DFT results

compound  space group  method  ΔE(VB1–VB2) [eV]
Sc3OCl7  P3m1  r²SCAN+rVV10  0.00
FrBi2Cl7  Cmmm  r²SCAN+rVV10  0.33
Sr4PbCeO8  P2/m  r2SCAN  0.15
C7H15N3O6  P1  r²SCAN+rVV10  0.11